Simulation summary

r2SCAN+rVV10 run on CoCl2 (space group No. 225) (remark: not the ground state) finished: cell volume V = 224.3 Å³, number of formula units Z = 4, volume per atom = 18.69 Å³